ZrNb₂Co in P2₁/m, no. 11 / DFT-r2SCAN / plasma frequency ωp 3.58 eV / rms band velocity at the Fermi level 2.96 ×10⁵ m/s / ρ0 × λ 12.2 ×10⁻¹⁶ Ω m² / minimum plasma frequency 2.64 eV / ħω_p (max) 4.91 eV / electrical resistivity times electron mean free path (ρ·λ) for transport along the best axis 6.88 ×10⁻¹⁶ Ω m²
MgRh2CoC in P4/mmm / DFT-r2SCAN / stiffness matrix element C13 116.0 GPa / stiffness matrix element C33 294.7 GPa / stiffness matrix element C44 83.76 GPa / largest local spin magnetic moment μ_spin 1.169 μB / Poisson's ratio from the Hill-averaged bulk and shear moduli 0.281 / polycrystalline longitudinal sound velocity 6.419 km/s
FrAgF₅ in C2/m, no. 12 / DFT-PBEsol / lowest Γ-point phonon frequency excluding acoustic modes (imaginary reported as negative) 37.92 cm^-1
fcc Cu(110) on cubic CsAu(110) / r2SCAN+rVV10 with HSE06 band edges (remark: this method failed a lab check: a barrier's change between two metals on one substrate) / Schottky barrier height for electrons 0.0419 eV / Schottky barrier height for holes 1.03 eV
C₁₄H₁₂CdN₈S₂ in C2/c, no. 15 / r2SCAN+rVV10 / distance to the convex hull 236 meV/atom / cohesive energy 4.90 eV/atom / mass density 1.89 g/cm^3
amorphous Mg1O0.61N0.26 on GaN / r2SCAN with hybrid band edges (remark: a learned potential made the glass) / hole injection barrier 0.145 eV
CsRb2PuF6 in P21/c / r2SCAN+U / depth of the other spin channel's band edge below the valence band maximum 4.39 eV / energy of the other spin channel's band edge above the conduction band minimum 0.12 eV
Na₄CoPoO₆ in P2/c, no. 13 / r2SCAN+U / depth of the other spin channel's band edge below the valence band maximum 0.02 eV / energy of the other spin channel's band edge above the conduction band minimum 0.14 eV
C₁₂H₁₆Br₂CuN₄O₄ in P2₁/c, no. 14 / r2SCAN+rVV10 shifted to the HSE06 gap / zero-frequency electronic refractive index 1.69 / optical dielectric constant 2.87 / refractive index n (λ = 589 nm) 1.72 / Δn(λ → ∞) 0.262 / optical birefringence at 589 nm 0.281 / V-number 37
SrZnOTe in P6₃mc, no. 186 / DFT-r2SCAN / Frohlich constant for electrons 0.924 / stabilisation energy of the electron polaron 31 meV / electron-polaron mass m_pol 0.26 mₑ / hole–LO-phonon Fröhlich coupling αh 1.63 / binding energy of the hole polaron 54 meV / hole polaron effective mass 1.1 mₑ
SbGaTe3 in P21/m / MACE-MPA-0+D3(BJ) (machine-learned potential) / lowest Γ-point phonon frequency excluding acoustic modes (imaginary reported as negative) 20.42 cm^-1
BaSrHf₂N₄ in P2₁/m, no. 11 / DFT-r2SCAN / cell volume per atom 17.2 Å3/atom